* MgCd3HgO5 (Cm): PBEsol volume of the conventional unit cell 253.2 Å³, number of atoms in the cell 20, volume per atom 12.66 Å³
* SrBi3 (Pm-3m): MACE-MPA-0 (machine-learned potential) volume of the conventional unit cell (4 atoms) 131.2 Å³, volume per atom 32.79 Å³
* orthorhombic Hf4Ge2Si4SbTe (Amm2, #38): PBEsol volume of the conventional unit cell (Z = 2) 434.6 Å³
* monoclinic Ga2CsH3P2O10 (P21/c, #14): r2SCAN volume of the conventional unit cell (Z = 2) 434.5 Å³
* cubic Y4Sb3Bi (Pm-3m, #221): PBEsol volume of the conventional unit cell 231.5 Å³, number of atoms in the cell 8
* orthorhombic Al6Os3Ti2Hf (Imm2, #44): PBEsol volume of the conventional unit cell 352.5 Å³, number of formula units Z 2, volume per atom 14.69 Å³
* Cu3TaTe4 (P3m1): r2SCAN+rVV10 volume of the conventional unit cell 189.3 Å³, number of formula units Z 1
* rhombohedral BiAm (R-3m, #166): PBEsol volume of the conventional unit cell (hexagonal axes, 6 atoms) 194.1 Å³, volume per atom 32.36 Å³
* hexagonal In2CuIrMg4 (P-6m2, #187): SG4 volume of the conventional unit cell (8 atoms) 152.9 Å³
* rhombohedral Co14Fe3Y2 (R-3m, #166): r2SCAN volume of the conventional unit cell (hexagonal axes) 729.6 Å³, number of atoms in the cell 57, volume per atom 12.80 Å³
* hexagonal GaPt5 (P63/mcm, #193): r2SCAN volume of the conventional unit cell 363.6 Å³, number of formula units Z 4
* hexagonal GaAgZr (P-6m2, #187): PET-OMAD-S (machine-learned potential) volume of the conventional unit cell (Z = 1) 53.40 Å³
* δ-iron(II) selenide: r2SCAN volume of the conventional unit cell 70.72 Å³, number of atoms in the cell 4
* hexagonal cadmium telluride (P6422, #181): PET-MAD-S 1.6 (machine-learned potential) volume of the conventional unit cell 188.2 Å³, number of atoms in the cell 6
* monoclinic AuAgPt2 (P2/m, #10): HISS volume of the conventional unit cell (Z = 1) 64.14 Å³
* tetragonal Ni4Fe3H (I4/mmm, #139): r2SCAN volume of the conventional unit cell (Z = 2) 159.0 Å³